Simulation summary

compound	symmetry	system	theory	result
InPSZn	R3m, no. 160	vanadium substituting for Zn, in the growth limit that most favours this defect	r²SCAN with HSE06 band edges	formation energy with Fermi level at valence band top (charge +1) 0.34 eV; formation energy with Fermi level at valence band top (charge 0) 1.10 eV; formation energy with Fermi level at valence band top (charge -1) 3.26 eV
Br6CeMn	P-31m, no. 162	-	r²SCAN+U+rVV10	mean Bader basin volume (Ce) 18.8 Å³; mean Bader basin volume (Mn) 12.1 Å³; mean Bader basin volume (Br) 38.1 Å³
BiMg30NiO32	Pmmm, no. 47	-	r²SCAN+U	sizes of spin moments (with spin-orbit coupling, Ni) 0.93 μB; net spin moment (with spin-orbit coupling) 1.00 μB per formula unit
AsLi2Rb	R-3m, no. 166	-	sX-LDA	computed smallest direct gap 0.657 eV
cubic barium magnesium tungstate (110)/cubic boron arsenide (110)	-	-	r²SCAN+rVV10 with HSE06 band edges	valence offset (film less substrate) -3.47 eV; conduction offset (film less substrate) -0.93 eV
BiCrFO4	C2/m, no. 12	-	DFT-r2SCAN	energy of formation -1.86 eV per atom
SrBi2Nb2O9	Cmc21	holes	r²SCAN with spin–orbit coupling	highest power factor over relaxation time (300 K) 15 ×10¹⁰ W/(m K² s); highest power factor over relaxation time (600 K) 22 ×10¹⁰ W/(m K² s); highest power factor over relaxation time (900 K) 24 ×10¹⁰ W/(m K² s)
Nb2PdRu	P4/mmm, no. 123	-	DFT-r2SCAN	interband ε2 (3 eV) 19; interband ε2 (5 eV) 13
trigonal hafnium disulfide (0001)/hexagonal beryllium oxide (11-20)	-	-	r²SCAN+rVV10 with HSE06 band edges	valence offset (film less substrate) 1.52 eV; conduction offset (film less substrate) -6.23 eV
CdSO4·H2O	P21/c	Ag on Cd's site	r²SCAN with HSE06 band edges	zero phonon line (electron capture at charge 0) 3.27 eV; relaxation energy (electron capture at charge 0) 1.23 eV; mean phonon energy (electron capture at charge 0) 88 meV; classical barrier to nonradiative capture (electron capture at charge 0) 0.84 eV; emission peak if radiative (electron capture at charge 0) 2.04 eV; emission width at 300 K (electron capture at charge 0) 0.80 eV
Al6O11Sr2	Pnnm, no. 58	-	DFT-r2SCAN	nearest neighbours (Al–O) 1.74 Å; nearest neighbours (Sr–O) 2.49 Å
Na9In6VS16	P2	-	DFT-HSE06	volume 25.8 Å³ per atom